DFT results

BiSi2Se6 (P-1) by r2SCAN → crystal density 4.44 g/cm^3, energy relative to competing phases 10 meV per atom, cohesive energy (E$_{coh}$) 3.44 eV/atom
MnFe3 (Pmm2) by r2SCAN → crystal density 7.20 g/cm^3
Mg$_5$Pd$_6$Y (P2/m) by r2SCAN → crystal density 7.01 g/cm^3, energy relative to competing phases 25 meV per atom, cohesive energy (E$_{coh}$) 3.84 eV/atom, D(E$_F$) 0.41 per eV per atom
K$_7$S$_{18}$Sc$_{15}$ (R-3) by r2SCAN+rVV10 → crystal density 2.49 g/cm^3, cohesive energy (E$_{coh}$) 4.98 eV/atom, D(E$_F$) 0.466 per eV per atom